Q: What does HSE06 hybrid DFT give for orthorhombic Ti5Ir6Cu [Immm, no. 71]?
A: The cell volume is 347.5 Å³ and the number of atoms in the cell is 24.

Task: estimate the r2SCAN+D3(BJ)-ATM result for monoclinic In4BAs2PSb2 [Cm, no. 8].
Answer: cell volume 530.0 Å³ and number of atoms in the cell 20

Q: What does r2SCAN meta-GGA give for orthorhombic TaNbGe [Fmmm, no. 69]?
A: The cell volume is 405.2 Å³ and the number of formula units Z is 8.

Task: estimate the HSE06 hybrid DFT result for trigonal InGa3PSb3 [P3m1, no. 156].
Answer: cell volume 225.6 Å³, number of formula units Z 1 and volume per atom 28.20 Å³